Simulation summary

Compound & Space group & Method & Remark & Largest atomic magnetic moment [μ_B] & Magnetization [T] & Unsigned degree of spin polarisation at E$_F$ [%] & Energy gain of the FM state over the most stable alternative spin configuration [meV per magnetic atom] \\
\hline
Rb4Fe10O17 & P-1 & DFT (r2SCAN) & the magnetic order is undecided & 3.83 & 0.13 & 17 & -295 \\